DFT results

compound, space group, theory, result
scandium chromium nitride ScCrN2, "R-3m, #166", r2SCAN+rVV10, E_f -1.62 eV atom⁻¹
VH2P3O10, P21/c, r2SCAN+U, shear modulus G 26.2 GPa; elastic modulus (E) 62 GPa
KRh4O8, I4/m, PBE, mass per unit volume 6.07 g/cm3; formation energy ΔE_cp relative to the most competing phases -66 meV/atom; cohesive energy 4.69 eV atom⁻¹; density of states at the Fermi level 0.56 per eV per atom
InB3N4, "P-43m, #215", PBEsol, E_f -0.35 eV atom⁻¹